revTPSS predicts that tetragonal FePdCo2 (space group P4/mmm) has a net moment of 6.56 μB/formula unit.

DFT (r2SCAN) predicts that hexagonal Ta2MnCo3 (space group P6_3/mmc) has a net magnetic moment of 0.00 μB/formula unit.

DFT (r2SCAN) gives trigonal Ce2ZrO6 (space group P-3m1) a total spin moment of 0.00 μB per formula unit.

DFT (r2SCAN) gives orthorhombic BaMg5Ga3 (space group Cmcm) a total spin moment of 0.00 μB per formula unit.

r2SCAN+rVV10 gives monoclinic InSb3Se6 (space group P2_1/m) a total magnetic moment of 0.00 μB per formula unit.

DFT (LDA) predicts that trigonal copper gallium oxide (CuGaO2) (space group P3m1) has a net moment of 0.00 μB/formula unit.

HISS gives hexagonal CoPtNi6 (space group P-6m2) a magnetic moment per formula unit of 7.79 μB.

DFT (LDA) predicts that cubic AuZnGe (space group F-43m) has a total spin moment of 0.00 μB/formula unit.

DFT (r2SCAN) predicts that orthorhombic NbMoSn2 (space group Pmm2) has a magnetic moment of 0.00 μB/formula unit.

DFT (r2SCAN) predicts that BaPtH6 (space group R-3m) has a total spin moment per formula unit of 0.00 μB.

PBE+U gives trigonal Co2NiZn7O10 (space group P3m1) (remark: another spin order may be lower) a net magnetic moment per f.u. of 2.0 μB.

hybrid DFT (HSE06) gives orthorhombic Pb2HfF8 (space group Pnma) a total magnetic moment of 0.00 μB per formula unit.

DFT (r2SCAN) gives Zr3V2Si3C (space group P63/mcm) a magnetic moment of 0.00 μB per formula unit.

DFT (r2SCAN) predicts that triclinic K4(CO3)(O2) (space group P-1) has a total magnetization of 0.00 μB per formula unit.

PBE+D3 gives tetragonal Na2Ti2As2O (space group I4/mmm) (remark: in its own antiferromagnetic order) a magnetic moment of 0.00 μB per formula unit.

DFT (r2SCAN) predicts that Na4PuO4(OH)3·2H2O (space group P-1) has a magnetic moment of 1.00 μB per formula unit.